Computed values

Formula	Theory	Remark	Result
I4/mcm CuAl2(211) on Fm-3m ErSb(100)	r²SCAN+rVV10	-	interfacial work of separation 1.32 J m-2; minimum interfacial distance 2.58 Å; ΔΦ (CuAl2 relative to ErSb) 0.0822 eV
zinc telluride (110)/lithium orthoniobate (110) interface	r²SCAN+rVV10	-	interfacial work of separation 0.434 J m-2; minimum interfacial distance 2.04 Å; interface dipole 1.08 eV
tantalum (110)/silicon diselenide (010) interface	r²SCAN+rVV10	this method failed a lab check: work of separation	interfacial work of separation 2.80 J m-2
ruthenium aluminide (110) bonded to yttrium fluoride (111) (β-YF3 type)	r²SCAN+rVV10	this method failed a lab check: a work of adhesion's change between two substrates	interfacial work of separation 0.70 J m-2; interfacial work of adhesion (bounded above by 2γ of the metal) 0.70 J m-2; equilibrium wetting angle θeq 138 deg
Cu(111) on AlN(10−10) (wurtzite structure)	r²SCAN+rVV10	this method failed its lab check	interfacial work of separation 2.03 J m-2; interfacial work of adhesion (bounded above by 2γ of the metal) 2.03 J m-2; equilibrium wetting angle θeq 84 deg
lanthanum hafnate (110)/TiNb3O6 (10-11) interface	r²SCAN+rVV10	-	interfacial work of separation 1.35 J m-2; minimum interfacial distance 1.74 Å; interface dipole -1.29 eV
LaMg3 (111)/palladium thiophosphate (0001) interface	r²SCAN+rVV10	this method failed a lab check: work of separation	interfacial work of separation 0.43 J m-2
I41/amd YSi2(001) on Fd-3m PrPt2(100)	r²SCAN+rVV10	-	interfacial work of separation 3.51 J m-2; minimum interfacial distance 2.36 Å; ΔΦ (YSi2 relative to PrPt2) 0.29 eV
Cmc21 Al4CO4(110) on Fddd Ag2SO4(001)	r²SCAN+rVV10	-	interfacial work of separation 1.40 J m-2; minimum interfacial distance 1.86 Å; interface dipole 0.00256 eV
Pm-3m VRh3(100) on I4/mmm HfH2(101)	r²SCAN+rVV10	-	interfacial work of separation 4.20 J m-2; minimum interfacial distance 1.77 Å; ΔΦ (VRh3 relative to HfH2) 1.22 eV
indium (101)/Ti2Se (010) interface	r²SCAN+rVV10	-	interfacial work of separation 1.98 J m-2; minimum interfacial distance 2.87 Å; ΔΦ (In relative to Ti2Se) 0.159 eV
Ta4N5 (100)/body-centered cubic tungsten (110) interface, lattice match 4	r²SCAN+rVV10	-	interfacial work of separation 3.52 J m-2; minimum interfacial distance 2.02 Å; ΔΦ (Ta4N5 relative to W) -1.58 eV
Pt3Sn(111) on Y2Si2O7(110) (thortveitite structure)	r²SCAN+rVV10	this method failed a lab check: a work of adhesion's change between two substrates	interfacial work of separation 0.95 J m-2; interfacial work of adhesion (bounded above by 2γ of the metal) 0.95 J m-2; equilibrium wetting angle θeq 116 deg
dimolybdenum carbide (010)/manganese arsenide (10-11) interface	r²SCAN+rVV10	-	interfacial work of separation 3.40 J m-2; minimum interfacial distance 1.92 Å; ΔΦ (Mo2C relative to MnAs) 0.76 eV
Cmcm BaCu4S3(010) on P-6m2 GaSe(0001)	r²SCAN+rVV10	-	interfacial work of separation 0.387 J m-2; minimum interfacial distance 3.42 Å; interface dipole -1.71 eV
pentatitanium trisilicide (0001)/hexagonal molybdenum ditelluride (0001) interface	r²SCAN+rVV10	this method failed a lab check: work of separation	interfacial work of separation 1.31 J m-2